Calculated properties

According to r²SCAN+rVV10, Pnma BiF3(010) on Pn-3m SiC2N4(100) has a shortest nearest-neighbor distance across the interface of 1.61 Å.
According to r²SCAN+rVV10, the Pd3B(001)/InSb(110) interface has a shortest nearest-neighbor distance across the interface of 2.61 Å and an interface dipole potential of 0.658 eV.
According to r²SCAN+rVV10, Pnma PtSi(100) on F-43m GaSb(110) has a shortest nearest-neighbor distance across the interface of 2.51 Å and an interface dipole potential of 0.65 eV.
At the r²SCAN+rVV10 level, P21/m MoTe2(001) on P63/mmc MoS2(0001) shows a shortest nearest-neighbor distance across the interface of 3.52 Å and an interface dipole potential of -0.10 eV.
According to r²SCAN+rVV10, the InGaP2(001) [zincblende (100)]/cubic PbTiO3(100) interface has a shortest nearest-neighbor distance across the interface of 1.88 Å.
According to r²SCAN+rVV10, the TiRu(110)/Ge(100) interface has a shortest nearest-neighbor distance across the interface of 2.44 Å and an interface dipole potential of 0.19 eV.
According to r²SCAN+rVV10, P-4m2 HgCdTe2(001) [zincblende (100)] on Pnma Ca2Si(100) has a shortest nearest-neighbor distance across the interface of 2.46 Å.
At the r²SCAN+rVV10 level, the TaN(11-20) (P-62m)/Ta(110) interface shows a shortest nearest-neighbor distance across the interface of 2.04 Å.
According to r²SCAN+rVV10, Fm-3m Ni(110) on Pm-3m Ca3BiN(110) has a shortest nearest-neighbor distance across the interface of 2.79 Å.
At the r²SCAN+rVV10 level, Pnnm CrB4(100) on P-3m1 Nd2O2Se(01-11) shows a shortest nearest-neighbor distance across the interface of 1.92 Å and an interface dipole potential of 0.53 eV.
According to r²SCAN+rVV10, the Pd(100)/BaGeO3(001) interface, coincidence cell 2 has a shortest nearest-neighbor distance across the interface of 2.13 Å and an interface dipole potential of 1.82 eV.
At the r²SCAN+rVV10 level, the HfSiS(001)/InGa3N4(010) [wurtzite (11-20)] interface shows a shortest nearest-neighbor distance across the interface of 2.65 Å and an interface dipole potential of -0.36 eV.